Computed values

| Crystal | Space group | Functional | Result |
|---|---|---|---|
| S6 Sn1 Ti1 V1 | R3 | rev-vdW-DF2 | cell volume (hexagonal axes, 27 atoms) 540.6 Å³ |
| K2 O6 Os1 Sr1 | Fm-3m | MACE-MPA-0 (machine-learned potential) | cell volume (40 atoms) 655.8 Å³; volume per atom 16.39 Å³ |
| NaHO | P4/nmm | r2SCAN+D3(BJ) | cell volume (Z = 2) 58.47 Å³; volume per atom 9.746 Å³ |
| Ge1 Hf1 Te4 | Cmc2₁ | r2SCAN+D4 | volume of the conventional unit cell (24 atoms) 722.4 Å³; volume per atom 30.10 Å³ |
| Cd3 S4 Se2 Zn3 | Cm | r2SCANh | unit cell volume (Z = 2) 558.7 Å³ |
| cubic KCaF₃ | - | PET-OMat-S (machine-learned potential) | cell volume (5 atoms) 89.92 Å³ |
| O2 Pd1 Sc1 | P6₃/mmc | r²SCAN | conventional cell volume (8 atoms) 104.5 Å³; volume per atom 13.06 Å³ |
| CuTe | P-3m1 | r2SCAN+rVV10 | cell volume V 190.2 Å³; number of formula units Z 4; volume per atom 23.77 Å³ |
| S3 Zr1 | P2₁/m | rev-vdW-DF2 | volume of the unit cell (Z = 2) 166.3 Å³ |
| In1 Rh2 Zr2 | P4/mbm | r²SCAN | cell volume V (Z = 2) 186.7 Å³; volume per atom 18.67 Å³ |
| Hf2 O8 Sn1 Zr1 | P-42m | TPSS | cell volume V (12 atoms) 133.9 Å³; volume per atom 11.16 Å³ |
| Cu2 Mo1 Te5 | P-1 | r2SCAN+rVV10 | cell volume V 825.3 Å³; number of atoms in the cell 32 |
| Al1 Cu1 Se1 Te1 | Pnma | PBE | cell volume V 451.8 Å³; number of atoms in the cell 16; volume per atom 28.24 Å³ |
| Mo3 Nb1 Ta2 | R-3m | HSE06 | cell volume (hexagonal axes, 18 atoms) 309.4 Å³ |
| GdMgTl | P63mc | r²SCAN | volume of the unit cell (6 atoms) 154.1 Å³ |
| La2TiZnAs2O2 | P-4m2 | r²SCAN | unit cell volume (8 atoms) 154.1 Å³; volume per atom 19.26 Å³ |
| Al3 As1 B3 N5 | Amm2 | r²SCAN | unit cell volume (Z = 2) 276.3 Å³ |
| Ca1 La2 O6 Sn1 | P2₁/c | PBE | cell volume V 298.1 Å³; number of atoms in the cell 20; volume per atom 14.90 Å³ |
| Ca1 F5 Ni1 | C2/m | r2SCAN+U | volume of the unit cell (Z = 2) 184.0 Å³ |
| Al1 In1 N2 | P-4m2 | r²SCAN | unit cell volume 51.14 Å³; number of formula units Z 1 |
| N1 O3 Ta1 Ti3 | Amm2 | r²SCAN | conventional cell volume 504.5 Å³; number of atoms in the cell 48; volume per atom 10.51 Å³ |
| Ag1 Ga2 Pd2 Y1 | P-3m1 | r2SCAN-L | unit-cell volume (6 atoms) 108.4 Å³; volume per atom 18.07 Å³ |
| Dy1 Fe1 Sb3 | P6₃/mmc | PBE | cell volume V (10 atoms) 252.1 Å³ |
| Sc2MnCo4Al | P4/mmm | r²SCAN | conventional cell volume (8 atoms) 107.9 Å³ |